First-principles data

r2SCAN+rVV10 predicts that BaIn$_3$I$_5$ [Cmcm] has a conventional cell volume of 1491 Å³ and a number of formula units Z of 4. DFT (r2SCAN) predicts that YScSe$_2$ [Fd$\bar{3}$m] has a conventional cell volume (64 atoms) of 1415 Å³. PET-OMat-S (machine-learned potential) gives Sr$_3$Ca$_3$Pb$_{10}$ [C2] a conventional cell volume of 1048 Å³ and a number of formula units Z of 2. DFT (r2SCAN) gives cadmoselite (CdSe) a conventional cell volume of 116.0 Å³ and a number of formula units Z of 2. DFT (r2SCAN) gives Y$_2$RuSi [P2$_1$/m] a conventional cell volume of 175.7 Å³, a number of formula units Z of 2 and a volume per atom of 21.96 Å³. GFN1-xTB (tight binding) predicts that Ga$_5$P$_4$Sb [Cm] has a conventional cell volume of 471.7 Å³, a number of formula units Z of 2 and a volume per atom of 23.59 Å³. PET-OMat-S (machine-learned potential) gives Sn3Ge3Si4 [R3m] a conventional cell volume (hexagonal axes, 30 atoms) of 774.3 Å³. hybrid DFT (HSE06) predicts that BaCa3O4 [Pm-3m] has a conventional cell volume of 128.4 Å³, a number of formula units Z of 1 and a volume per atom of 16.04 Å³. SevenNet-0+D3(BJ) (machine-learned potential) predicts that Ta$_2$O$_5$ [Cmmm] has a conventional cell volume (Z = 2) of 196.1 Å³ and a volume per atom of 14.01 Å³. r2SCAN+rVV10 predicts that monoclinic K₄RbCl₅ [C2/m] has a conventional cell volume of 624.4 Å³, a number of formula units Z of 2 and a volume per atom of 31.22 Å³. MACE-MPA-0 (machine-learned potential) gives BiSbAsPO10 [P1] a conventional cell volume of 198.8 Å³ and a number of formula units Z of 1. SevenNet-l3i5 (machine-learned potential) predicts that Sr4SeTe3 [Cmmm] has a conventional cell volume of 581.1 Å³, a number of formula units Z of 2 and a volume per atom of 36.32 Å³. DFT (r2SCAN) predicts that Zr$_5$In$_3$ [Cmmm] has a conventional cell volume of 356.3 Å³, a number of atoms in the cell of 16 and a volume per atom of 22.27 Å³. PET-OMat-S (machine-learned potential) predicts that Ca$_2$CdGe [Fmmm] has a conventional cell volume of 825.1 Å³ and a number of formula units Z of 8. r2SCAN+rVV10 predicts that Mo$_2$N$_3$ [P$\bar{6}$m2] has a conventional cell volume (Z = 1) of 48.25 Å³. r2SCAN+D3(BJ) predicts that In$_2$O [Pn$\bar{3}$m] has a conventional cell volume (Z = 2) of 125.7 Å³. DFT (r2SCAN) predicts that K$_2$NaFeO$_2$ [P4/nmm] has a conventional cell volume of 238.3 Å³ and a number of formula units Z of 2. N12 gives ZnCdHg$_6$S$_4$Te$_2$Se$_2$ [Cm] a conventional cell volume of 895.1 Å³, a number of formula units Z of 2 and a volume per atom of 27.97 Å³. DFT-PBEsol gives Mg$_2$CdGe$_3$O$_6$ [Cm] a conventional cell volume of 335.1 Å³ and a number of atoms in the cell of 24. SCAN+rVV10 predicts that beta-As2Te3 [R-3m] has a conventional cell volume (hexagonal axes) of 415.1 Å³ and a number of atoms in the cell of 15. DFT (LDA) gives MgZn$_3$Se$_3$Te [Amm2] a conventional cell volume of 383.4 Å³ and a number of atoms in the cell of 16. BEEF-vdW gives YbCd$_2$Sn [P4/mmm] a conventional cell volume (Z = 1) of 102.1 Å³. DFT (r2SCAN) predicts that ErCdGa [P$\bar{6}$2m] has a conventional cell volume of 192.1 Å³ and a number of formula units Z of 3. MACE-MPA-0 (machine-learned potential) gives Li$_4$S$_3$OH$_4$ [Pm] a conventional cell volume of 168.0 Å³ and a number of formula units Z of 1.